VOBrCl (C2)
functional: r2SCAN+U+rVV10
V 3d electron count per atom (filled states): 3.2
occupied V 3d band center relative to the valence band maximum: -2.38 eV
O 2p electron count per atom (filled states): 4.6
occupied O 2p band center relative to the valence band maximum: -3.39 eV
Br 4p electron count per atom (filled states): 5.3
occupied Br 4p band center relative to the valence band maximum: -1.66 eV

Na2CoAlO4 (Pc)
functional: r²SCAN
density: 3.17 g/cc
energy relative to competing phases: 121 meV atom⁻¹
atomisation energy per atom: 4.81 eV/atom

Mg₂VO₃ (No. 139), temperature: 300, mass of: V, mass: 24.3
functional: Boltzmann equation in r2SCAN, with V's mass set to 24.3
mean phonon Γ/ω at 300 K (r2SCAN BTE, atomic mass of one species altered): 0.72 %
coherence fraction κ_C/(κ_P + κ_C) at 300 K from r2SCAN BTE calculations with one element's mass modified: 1.35 %
four-phonon contribution to the total scattering rate of heat-carrying phonons at 300 K with one element's mass modified (BTE, r2SCAN): 10.1 %
mean free path Λ_50 at which the normalized cumulative κ_lat reaches 0.5 (r²SCAN BTE, one element's mass modified, T = 300 K): 28.3 nm

ZnTaO₃F (No. 2), substitutional S on the F site (S_F), in the growth limit that most favours this defect
functional: r2SCAN with HSE06 band edges
remark: further charges may be stable
formation energy at the VBM for charge state +3: -4.82 eV
formation energy at the VBM for charge state +2: -2.03 eV
formation energy at the VBM for charge state 0: 2.69 eV
formation energy at the VBM for charge state -1: 5.40 eV

Ta3V2CN4 (P-6m2)
functional: PET-OMat-S (machine-learned potential)
lowest zone-center optical phonon frequency (negative if imaginary): 81.76 cm⁻¹

SrNbVO6 (P3), holes
functional: r2SCAN + SOC
(PF/τ)_max (300 K): 28 ×10¹⁰ W/(m K² s)
(PF/τ)_max (600 K): 30 ×10¹⁰ W/(m K² s)
(PF/τ)_max (900 K): 28 ×10¹⁰ W/(m K² s)

Cu₂HgSiTe₃S (No. 8)
functional: r2SCAN+rVV10
elastic constant C46: -1.9 GPa

Mg₂FeCo₃ (No. 166)
functional: r2SCAN + SOC
spin contribution to the magnetization: 1.04 T

HfTi₂P (No. 63)
functional: r²SCAN
V/N: 16.5 Å³ per atom

K3PaNp2O9 (P-3m1)
functional: r²SCAN
formation energy relative to the convex hull: 26 meV atom⁻¹
atomisation energy per atom: 5.99 eV/atom
density: 6.71 g/cc
formation energy per atom including spin-orbit coupling: -3.134 eV/atom

PdAg₂F (No. 187)
functional: r²SCAN
Pd 4d partial density of states at the Fermi level per eV per Pd atom: 0.82
Ag 4d partial density of states at the Fermi level per eV per Ag atom: 0.031
F 2p partial density of states at the Fermi level per eV per F atom: 0.033

Zr₄CuGe (No. 97)
functional: r²SCAN
bulk modulus: 117 GPa

RbCeS₂Cl (No. 11)
functional: r2SCAN+rVV10
V/N: 30.6 Å³ per atom

ZnMn₂F₆ (No. 58)
functional: HSE
calculated minimum direct band gap: 4.80 eV

La2O2Se (I4/mmm), (103) surface
functional: r2SCAN+rVV10
surface ionization energy: 4.08 eV

Cs₂PdI₂Br₄(101) slab (No. 139), outermost layer half a plane of I, subsurface I, from the bulk band edges
functional: HSE
surface electron affinity χ: 5.13 eV

In7Al (Fm-3m)
functional: r²SCAN
average QTAIM charge of In: -0.02 e
average QTAIM charge of Al: 0.12 e

Rb₁₁O₅I (No. 12)
functional: r2SCAN+rVV10
average QTAIM charge of Rb: 0.75 e
average QTAIM charge of O: -1.48 e
average QTAIM charge of I: -0.81 e

V₈C₂N (No. 12)
functional: r²SCAN
ω_p: 3.05 eV
rms band velocity at the Fermi level: 2.64 ×10⁵ m/s
ρ·λ: 14.7 ×10⁻¹⁶ Ω m²
minimum plasma frequency: 2.77 eV
highest plasma frequency ω_p in any direction: 3.30 eV
ρλ product along the best axis: 12.5 ×10⁻¹⁶ Ω m²

Zr₅Si₂As (No. 140)
functional: r²SCAN
real part of the dielectric constant at a wavelength of 633 nm: 3.4
imaginary part of the dielectric function at 633 nm: 16

amorphous Si₇₃C₂₇ (density 2.223 g/cm³)
functional: r2SCAN+rVV10
remark: a learned potential made the glass
c_v (harmonic, 500 K): 0.918 J/g·K
c_v (harmonic, 600 K): 0.954 J/g·K

GaAlIn3BAs6 (Cm)
functional: PET-OMat-S+D3(BJ) (machine-learned potential)
bulk modulus: 65 GPa

Hf₅Ga₃ (No. 193)
functional: r²SCAN
real part of the dielectric constant at a wavelength of 633 nm: 6.2
imaginary part of the dielectric function at 633 nm: 24

Cs₂CaPuCl₆ (No. 225)
functional: r2SCAN+U
closest Ca–Cl contact distance: 2.70 Å
closest Pu–Cl contact distance: 2.83 Å
closest Cs–Cl contact distance: 3.91 Å

RbLiCmO₃ (No. 63)
functional: r²SCAN
O 2p electron count per atom (filled states): 4.9
occupied O 2p band center relative to the Fermi level: -2.90 eV

Zr6RuO (P-1), (213) surface
functional: r²SCAN
workfunction: 3.42 eV

C₁₄H₁₀N₄O₃ (No. 2)
functional: HSE
calculated minimum direct band gap: 2.36 eV
calculated energy gap including spin-orbit interaction: 2.24 eV

CaCu₂F₆ (No. 139)
functional: r²SCAN
formation energy relative to the convex hull: 82 meV atom⁻¹
atomisation energy per atom: 4.25 eV/atom
density: 4.24 g/cc

NaHoSe₂ (No. 166), for T = 300 K
functional: r2SCAN+rVV10
lattice thermal conductivity along the a axis within a single 100 nm grain: 3.9 W/mK
single-grain lattice thermal conductivity κ_l (b axis, 100 nm grain): 3.9 W/mK
single-grain lattice thermal conductivity κ_l (c axis, 100 nm grain): 1.2 W/mK

La₅RuIn (No. 123)
functional: r²SCAN
Fermi-level density of states: 1.00 per eV per atom

AgAu₂Zn₃ (No. 65)
functional: r²SCAN
avg. Bader vol. (Ag): 17.3 Å^3
avg. Bader vol. (Au): 20.3 Å^3
avg. Bader vol. (Zn): 11.9 Å^3

In₂Te₂Se (No. 166)
functional: r2SCAN+rVV10
ΔH_f: -0.43 eV/atom